formula, space group, theory, density of states within about 0.4 eV of the Fermi level [states/eV per atom]
D022 TaPd3, I4/mmm, TM, 0.392